First-principles data

HfCd (P4/nmm) | DFT (r2SCAN) | volume of the unit cell (Z = 2) 85.16 Å³ | volume per atom 21.29 Å³
strontium nickelate (P6₃/mmc, #194) | r2SCAN+U | unit cell volume 226.8 Å³ | number of formula units Z 4